Compound & Space group & System & Theory & Remark & Result \\
\hline
BaRh2Zn & R-3m & - & DFT (PBEsol) & - & formation energy -0.2 eV/atom \\
Ca5Ge2P6 & Pbam, orthorhombic & 300 K & r2SCAN meta-GGA & - & median speed (heat carriers along the worst direction) 2.2 km/s; median lifetime (heat carriers along the worst direction) 9.3 ps \\
lead gallium tantalum oxide PbGaTaO5 & C2/c, monoclinic & - & r2SCAN meta-GGA & - & electrons per atom (filled shells, Ga 4p) 0.8; band centre from the valence band top (filled shells, Ga 4p) -4.19 eV; electrons per atom (filled shells, Ta 5d) 2.3; band centre from the valence band top (filled shells, Ta 5d) -4.36 eV; electrons per atom (filled shells, O 2p) 4.9; band centre from the valence band top (filled shells, O 2p) -2.93 eV \\
glassy hafnium silicon aluminum oxide (Hf0.58Si0.27Al0.15O1.925) & - & - & r²SCAN+rVV10 & a learned potential made the glass; this method failed its lab check; its conductivities tend to be low & Allen-Feldman thermal conductivity at 300 K 0.696 W/(m K); thermal diffusivity at 300 K 0.307 mm²/s \\
intermetallic YPtGa2Al4 & P4/mmm, tetragonal & - & r2SCAN meta-GGA & - & unscreened plasma energy of free electrons 4.43 eV; least unscreened plasma energy over polarisations 4.26 eV; lowest plasmon 15.55 eV; sunlight absorbed by an opaque piece 42 %; daylight through a 10 nm film 21 %; width of hyperbolic range 0.00 eV \\
intermetallic Nb2Mn3Ir & P63/mmc, hexagonal & - & r2SCAN meta-GGA & - & density 10.10 g/cm³; energy above competing phases 5 meV/atom; cohesive energy 5.24 eV/atom; states at Fermi level 0.64 per eV per atom \\
intermetallic CrNi(100) surface & P4/mmm, tetragonal & - & r2SCAN meta-GGA & - & surface energy 2.6 J/m2 \\
intermetallic La2ScPt3Ga4 & P-4m2, tetragonal & - & r2SCAN meta-GGA & - & mean Bader basin volume (La) 21.9 Å³; mean Bader basin volume (Sc) 12.2 Å³; mean Bader basin volume (Pt) 26.5 Å³; mean Bader basin volume (Ga) 17.1 Å³ \\
plutonium monoantimonide (PuSb) & Fm-3m, cubic & - & r²SCAN+rVV10 & - & computed band gap 0.0 eV \\
ZrFeZn & Imma & - & r2SCAN meta-GGA & - & magnetisation 0.34 T; spin polarisation at Fermi level -18 % \\
CsTl2TiI6 & P1 & - & r²SCAN+U+rVV10 & - & energy above hull 85 meV/atom; density 5.12 g/cm³; formation energy with spin-orbit coupling -0.915 eV/atom \\
Bi3BS6 & Cmc21, orthorhombic & - & r²SCAN shifted to the HSE06 gap & - & refractive index at 589 nm (along a) 4.04; refractive index at 589 nm (along b) 3.94; refractive index at 589 nm (along c) 4.12 \\
δ-Pd2Al3 & - & 300 K & r2SCAN meta-GGA & metallic, and in good metals electrons carry most of the heat; the lattice part leaves out scattering by electrons, so may be too high & lattice thermal conductivity 9.2 W/(m K); isotopically pure lattice thermal conductivity 9.4 W/(m K); lattice thermal conductivity in 100 nm grains 4.9 W/(m K); lattice thermal diffusivity 3.9 mm²/s; isochoric heat capacity 2.37 MJ/(m³ K); heat capacity weighted anharmonic linewidth percent of frequency 1.3 \\
Co2Sc3B2N3 & I4/mmm & - & r2SCAN meta-GGA & - & interband ε2 (0.5 eV) 7.3; interband ε2 (0.75 eV) 12; interband ε2 (1 eV) 20; interband ε2 (1.25 eV) 15; interband ε2 (1.5 eV) 12; interband ε2 (2 eV) 9.6 \\
amorphous Zn74Mg26 oxide & - & - & r²SCAN+rVV10 & a learned potential made the glass; this method failed its lab check; its conductivities tend to be low & Allen-Feldman thermal conductivity (600 K) 0.910 W/(m K) \\
intermetallic NiAuSn & F-43m, cubic & - & r2SCAN meta-GGA & - & wavelength (dip in reflectance) 580 nm; reflectance (dip in reflectance) 56 % \\